First-principles data

Formula & Symmetry & Method & Bulk elastic modulus [GPa] \\
\hline
hexagonal CrMnSi$_4$ & P6$_2$22 & DFT-r2SCAN & 194 \\
rhombohedral Sr$_2$TeS & R$\bar{3}$m & r2SCAN+rVV10 & 44 \\
orthorhombic ZrMn$_4$Ge$_6$ & Fmm2 & DFT-r2SCAN & 97 \\
In5Al3P8 & Cm & DFT-PBEsol & 74 \\
orthorhombic samarium cuprate (Sm$_2$CuO$_4$) & Cmce & r2SCAN+U & 125 \\
orthorhombic BaPtIn$_2$ & Cmcm & DFT-r2SCAN & 51 \\
tetragonal HfCu & P4/nmm & DFT-r2SCAN & 136 \\
monoclinic Zn$_3$PI$_3$ & Pm & DFT-PBEsol & 29 \\
orthorhombic Bi$_2$OS$_2$ & Ibam & r2SCAN+rVV10 & 51 \\
TiSnBi & Fddd & DFT-r2SCAN & 82 \\
Ti4Mo3Ni & Pmmm & DFT-r2SCAN & 177 \\
SrLiBi & P63/mmc & optB88-vdW & 32 \\
tetragonal Zn$_2$MnWN$_4$ & I$\bar{4}$2m & DFT-r2SCAN & 153 \\
Ti2Co4GaAl & P4/mmm & DFT-r2SCAN & 175 \\
Ba2ZnSe3 & Pnma & r2SCAN+rVV10 & 42 \\
cubic Ba$_3$SrNi & Pm$\bar{3}$m & DFT-r2SCAN & 14 \\